tungsten (111) [Im-3m]/AgScSe2 (0001) [P-3m1] by r2SCAN+rVV10 with HSE06 band edges (remark: this method failed a lab check: a barrier's change between two metals on one substrate) => ΦBn 0.28 eV, ΦBp 1.07 eV